First-principles data

Mg2YNbO6 (R3), lattice parameters set to Mg2ScNbO6 values / r2SCAN / static k value 15.0
Pd5AgSe (P4/mmm) / r2SCAN / modulus of rigidity (G) 42.4 GPa / E-modulus 116 GPa / Poisson's coefficient ν 0.37 / crystal density 10.5 g/cm^3 / bulk modulus B 147 GPa / universal anisotropy index A^U 0.47